Calculated properties

formula; symmetry; system; method; remark; result; observed
Y4SbPS2; P2/m, #10; -; r2SCAN; -; "elastic stiffness C11 150 GPa; elastic stiffness C12 42.4 GPa; elastic stiffness C13 55.7 GPa; elastic stiffness C22 153 GPa; elastic stiffness C23 57.5 GPa; elastic stiffness C33 138 GPa"; -
C16H19BrN2O; P-1, #2; -; r2SCAN+rVV10; -; average volume per atom 9 A^3/atom; -
Ta2V4CN2; C2; on the lattice of Ta2Nb4CN2; HSE06; -; calculated band gap E_g 0.0 eV; -
K4NdDy3Te8; R-3m, #166; -; r2SCAN+rVV10; -; average volume per atom 35 A^3/atom; -
La3ZrAl8; R3m, #160; -; r2SCAN; -; average interband dielectric loss factor ε″ over the 800–2500 nm band 49; -
Sc4MgCu; P4/mmm, #123; -; r2SCAN; -; "σ_abs/V for a small spherical nanoparticle in water at λ = 400–700 nm 23 μm²/μm³; σ_abs/V for a small spherical nanoparticle in water at λ = 700–1350 nm 7.1 μm²/μm³"; -
ThRu4P12; Im-3; -; r2SCAN shifted to the HSE06 gap; -; "linear absorption coefficient (direct transitions, 589 nm) 13 per μm; photovoltaic efficiency limit of a 0.5 μm film from direct optical transitions 2.6 %"; -
PtCu3; Pm-3m, #221; at 300 K; r2SCAN; -; "percentage ratio of third-order to harmonic forces under classical thermal sampling 19; 100 × τ_4ph⁻¹/τ_total⁻¹ for heat-carrying modes 8; percentage of κ_lat carried by phonon coherences 2"; -
HgPuRuO6; C2/c, #15; -; r2SCAN+U; -; average volume per atom 14 A^3/atom; -
GaAl6N7; Imm2, #44; Si substituting for Al (site 3 of 3), 8.33% Si; LDA; doubtful; "net spin magnetisation per cell 0.000 Bohr magnetons; maximum site-projected spin moment 0.000 Bohr magnetons"; -
KCmSiS4; P21, #4; -; r2SCAN+rVV10 shifted to the HSE06 gap; -; "refractive index in the long-wavelength limit 2.19; optical permittivity ε_opt 4.78; index of refraction at 589 nm 2.27; optical anisotropy Δn in the long-wavelength limit 0.086; optical birefringence at 589 nm 0.103; Abbe number (ν_d) 20"; -
Ga3AlPSb3; Pmm2, #25; -; PBEsol; -; "Voigt–Reuss–Hill shear modulus 33.62 GPa; polycrystalline Young's modulus (Hill) 84.61 GPa; ν (Hill average) 0.259; empirically estimated Vickers hardness 5.076 GPa; longitudinal sound velocity v_l (polycrystalline) 4.550 km s⁻¹; shear sound speed (polycrystalline) 2.597 km s⁻¹"; -
Fr4KP4; Cm; -; r2SCAN+rVV10; -; "energy above the ground-state hull 14 meV/atom; density 5.31 g cm⁻³; formation enthalpy with spin-orbit coupling -0.491 eV per atom"; -
MnCuGaAl; Pmmm; -; r2SCAN; -; "⟨q_Bader⟩(Mn) 0.08 e; ⟨q_Bader⟩(Cu) -0.71 e; ⟨q_Bader⟩(Ga) -0.53 e; ⟨q_Bader⟩(Al) 1.15 e"; -
K2CeNb5O15; P4/mbm, #127; -; r2SCAN+U; -; "Bader volume averaged over K sites 18.8 Å3; Bader volume averaged over Ce sites 16.4 Å3; Bader volume averaged over Nb sites 8.9 Å3; Bader volume averaged over O sites 14.2 Å3"; -
CrSO4·5H2O; P-1; -; r2SCAN+U+rVV10; -; "elastic stiffness C44 11.8 GPa; elastic stiffness C55 18.5 GPa; elastic stiffness C66 18.3 GPa; elastic stiffness C14 0.7 GPa; elastic stiffness C15 -1.6 GPa; elastic stiffness C16 4.5 GPa"; -
IrPt8(110) surface; I4/mmm, #139; 17.6 Å film; HISS; -; DOS within ~0.2 eV of E_F 1.094 states/eV per atom; -
Zr8ON2(001) surface; C2/m, #12; O termination above Zr4N; r2SCAN; -; work function φ 3.5 eV; -
LaFeGa2; Cmcm, #63; -; r2SCAN; -; density of states at the Fermi energy 0.51 per eV per atom; -
ZrSn3S6Te2; P3m1, #156; -; rVV10; -; frequency of the lowest Γ-point optical mode (negative values denote imaginary frequencies) 16.41 1/cm; -
Ga2O3; Ia-3; -; PBEsol; -; E_f -1.9 eV per atom; Ga2O3 (β, C2/m): formation enthalpy -260.3 kcal/mol (298 K)
YAgAl4Ge2; R-3m, #166; -; r2SCAN; metallic, and in good metals electrons carry most of the heat; "B/G 1.68; longitudinal wave velocity 5.70 km s⁻¹; transverse sound velocity 3.29 km s⁻¹; average sound speed v_avg 3.65 km s⁻¹; Θ_D 401 K; κ_min 0.93 W/(m·K)"; -
EuCo2Al9; P6/mmm, #191; -; r2SCAN; -; "V_zz at the Eu nucleus -4.68 ×10²¹ V/m²; EFG asymmetry parameter η at the Eu site 0.00; magnitude of e²qQ/h at the Eu site 102 MHz; highest zero-field quadrupole resonance frequency of the Eu nuclei 30.7 MHz; V_zz at the Co nucleus -2.69 ×10²¹ V/m²; EFG asymmetry parameter η at the Co site 0.00"; -
SmPO4; P6422; -; r2SCAN; -; "rms vibrational amplitude of samarium along a single axis at T = 298 K 0.073 Å; rms vibrational amplitude of phosphorus along a single axis at T = 298 K 0.075 Å; rms vibrational amplitude of oxygen along a single axis at T = 298 K 0.098 Å"; -